At the r2SCAN + SOC level, holes in Y2SnF8 (C2/m, monoclinic) shows a maximum S²σ/τ at 300 K of 8.6 ×10¹⁰ W/(m K² s), a maximum S²σ/τ at 600 K of 14 ×10¹⁰ W/(m K² s) and a maximum S²σ/τ at 900 K of 18 ×10¹⁰ W/(m K² s).
At the r2SCAN + SOC level, n-type carriers in Ag2AlBS4 (I-4, tetragonal) shows a maximum S²σ/τ at 300 K of 6.0 ×10¹⁰ W/(m K² s), a maximum S²σ/τ at 600 K of 27 ×10¹⁰ W/(m K² s) and a maximum S²σ/τ at 900 K of 50 ×10¹⁰ W/(m K² s).
At the r2SCAN + SOC level, holes in SbB3O6 (C2, monoclinic) shows a maximum S²σ/τ at 300 K of 8.8 ×10¹⁰ W/(m K² s), a maximum S²σ/τ at 600 K of 19 ×10¹⁰ W/(m K² s) and a maximum S²σ/τ at 900 K of 26 ×10¹⁰ W/(m K² s).
According to HSE06 + SOC, n-type carriers in Ag6SbAsS6 (R3, rhombohedral) has a maximum power factor per unit relaxation time (PF/τ) for Seebeck magnitudes ≥ 100 μV/K at 300 K of 8.3 ×10¹⁰ W/(m K² s).
At the HSE06 + SOC level, n-type carriers in slaked lime-II shows a maximum S²σ/τ at 300 K of 2.9 ×10¹⁰ W/(m K² s), a maximum S²σ/τ at 600 K of 8.0 ×10¹⁰ W/(m K² s) and a maximum S²σ/τ at 900 K of 14 ×10¹⁰ W/(m K² s).
At the HSE06 + SOC level, n-type carriers in Sb2SiTe4 (R-3m, rhombohedral) shows a maximum S²σ/τ at 300 K of 34 ×10¹⁰ W/(m K² s) and a maximum S²σ/τ at 600 K of 88 ×10¹⁰ W/(m K² s).
At the HSE06 + SOC level, holes in Ni2In-type barium hydride shows a maximum S²σ/τ at 300 K of 5.3 ×10¹⁰ W/(m K² s), a maximum S²σ/τ at 600 K of 13 ×10¹⁰ W/(m K² s) and a maximum S²σ/τ at 900 K of 21 ×10¹⁰ W/(m K² s).
According to HSE06 + SOC, n-type carriers in Mg2ScNbN4 (P2/m, monoclinic) has a maximum power factor per unit relaxation time (PF/τ) for Seebeck magnitudes ≥ 100 μV/K at 600 K of 10 ×10¹⁰ W/(m K² s) and a maximum power factor per unit relaxation time (PF/τ) for Seebeck magnitudes ≥ 100 μV/K at 900 K of 22 ×10¹⁰ W/(m K² s).
At the HSE06 + SOC level, holes in HgGa4As4S (R3m) shows a maximum power factor per unit relaxation time (PF/τ) for Seebeck magnitudes ≥ 100 μV/K at 300 K of 3.0 ×10¹⁰ W/(m K² s).
According to r2SCAN + SOC, holes in LaY2In3Te6 (C2/m, monoclinic) (remark: The undoped crystal's own electrons and holes change the coefficient by 10 μV/K or more up to 10¹⁸ per cm³ at 300 K, up to 10¹⁹ at 600 K and up to 10¹⁹ at 900 K, and the second set's often at heavier doping and lower temperature too. Those values hang on the gap, and on giving electrons and holes the same relaxation time. r2SCAN usually makes a gap too narrow. HSE06 gives these bands a gap of 0.28 eV) has a maximum S²σ/τ at 300 K of 1.7 ×10¹⁰ W/(m K² s), a maximum S²σ/τ at 600 K of 4.4 ×10¹⁰ W/(m K² s) and a maximum S²σ/τ at 900 K of 7.7 ×10¹⁰ W/(m K² s).
According to HSE06 + SOC, n-type carriers in Na3MgHP2O8 (P-1, triclinic) has a maximum S²σ/τ at 300 K of 2.9 ×10¹⁰ W/(m K² s), a maximum S²σ/τ at 600 K of 8.1 ×10¹⁰ W/(m K² s) and a maximum S²σ/τ at 900 K of 15 ×10¹⁰ W/(m K² s).
According to r2SCAN + SOC, holes in LaYS2F2 (P4mm, tetragonal) has a maximum power factor per unit relaxation time (PF/τ) for Seebeck magnitudes ≥ 100 μV/K at 300 K of 13 ×10¹⁰ W/(m K² s).